DFT results

Q: What does r2SCAN + SOC give for electrons in the conduction band of yttrium silver silicide YAgSi in P-62m (remark: The undoped crystal's own electrons and holes change the coefficient by 10 μV/K or more up to 10²⁰ per cm³ at 300 K, up to 10²¹ at 600 K and up to 10²¹ at 900 K, and the second set's often at heavier doping and lower temperature too. Those values hang on the overlap, and on giving electrons and holes the same relaxation time. r2SCAN can close a real gap. HSE06 gives these bands no gap)?
A: The peak thermoelectric power factor per relaxation time at room temperature is 2.2 ×10¹⁰ W/(m K² s), the peak thermoelectric power factor per relaxation time at 600 K is 5.4 ×10¹⁰ W/(m K² s) and the peak thermoelectric power factor per relaxation time at 900 K is 8.2 ×10¹⁰ W/(m K² s).

Task: estimate the r2SCAN + SOC result for electrons in the conduction band of strontium aluminum chromium oxide Sr4Al6CrO16 in I-4m2 (remark: The electrons are so heavy that they may hop rather than move in bands, which the calculation assumes).
Answer: peak thermoelectric power factor per relaxation time at room temperature 2.9 ×10¹⁰ W/(m K² s), peak thermoelectric power factor per relaxation time at 600 K 2.1 ×10¹⁰ W/(m K² s) and peak thermoelectric power factor per relaxation time at 900 K 1.5 ×10¹⁰ W/(m K² s)

Task: estimate the r2SCAN + SOC result for valence-band holes in half-Heusler LaPdBi (remark: The undoped crystal's own electrons and holes change the coefficient by 10 μV/K or more up to 10¹⁸ per cm³ at 300 K, up to 10¹⁹ at 600 K and up to 10²⁰ at 900 K, and the second set's often at heavier doping and lower temperature too. Those values, of which some even have their sign reversed, hang on the gap, and on giving electrons and holes the same relaxation time. HSE06 gives these bands a gap of 0.24 eV).
Answer: peak thermoelectric power factor per relaxation time at room temperature 3.7 ×10¹⁰ W/(m K² s), peak thermoelectric power factor per relaxation time at 600 K 9.2 ×10¹⁰ W/(m K² s) and peak thermoelectric power factor per relaxation time at 900 K 16 ×10¹⁰ W/(m K² s)

Task: estimate the HSE06 + SOC result for valence-band holes in zircon-type scandium phosphate in I41/amd.
Answer: peak thermoelectric power factor per relaxation time at room temperature 9.3 ×10¹⁰ W/(m K² s), peak thermoelectric power factor per relaxation time at 600 K 34 ×10¹⁰ W/(m K² s) and peak thermoelectric power factor per relaxation time at 900 K 55 ×10¹⁰ W/(m K² s)

Q: What does r2SCAN + SOC give for valence-band holes in magnesium mercury tin arsenide MgHgSn2As4 in I-4 (remark: The undoped crystal's own electrons and holes change the coefficient by 10 μV/K or more up to 10¹⁸ per cm³ at 300 K, up to 10¹⁹ at 600 K and up to 10²⁰ at 900 K, and the second set's often at heavier doping and lower temperature too. Those values, of which some even have their sign reversed, hang on the gap, and on giving electrons and holes the same relaxation time. r2SCAN usually makes a gap too narrow. HSE06 gives these bands a gap of 0.41 eV)?
A: The peak thermoelectric power factor per relaxation time at room temperature is 8.7 ×10¹⁰ W/(m K² s), the peak thermoelectric power factor per relaxation time at 600 K is 30 ×10¹⁰ W/(m K² s) and the peak thermoelectric power factor per relaxation time at 900 K is 54 ×10¹⁰ W/(m K² s).

Task: estimate the r2SCAN + SOC result for electrons in the conduction band of niobium cobalt silicide NbCoSi in Pnma (remark: The undoped crystal's own electrons and holes change the coefficient by 10 μV/K or more up to 10²¹ per cm³ at 300 K, up to 10²¹ at 600 K and up to 10²¹ at 900 K, and the second set's often at heavier doping and lower temperature too. Those values, of which some even have their sign reversed, hang on the overlap, and on giving electrons and holes the same relaxation time).
Answer: peak thermoelectric power factor per relaxation time at room temperature 0.023 ×10¹⁰ W/(m K² s), peak thermoelectric power factor per relaxation time at 600 K 0.49 ×10¹⁰ W/(m K² s) and peak thermoelectric power factor per relaxation time at 900 K 0.89 ×10¹⁰ W/(m K² s)

Task: estimate the HSE06 + SOC result for valence-band holes in K2Na(NH2)3 in P42/m (remark: The holes are so heavy that they may hop rather than move in bands, which the calculation assumes).
Answer: peak thermoelectric power factor per relaxation time at 600 K 4.2 ×10¹⁰ W/(m K² s) and peak thermoelectric power factor per relaxation time at 900 K 4.4 ×10¹⁰ W/(m K² s)

Q: What does r2SCAN + SOC give for electrons in the conduction band of yttrium titanium molybdenum oxide Y2TiMoO8 in I-4?
A: The peak thermoelectric power factor per relaxation time at room temperature is 10 ×10¹⁰ W/(m K² s), the peak thermoelectric power factor per relaxation time at 600 K is 14 ×10¹⁰ W/(m K² s) and the peak thermoelectric power factor per relaxation time at 900 K is 14 ×10¹⁰ W/(m K² s).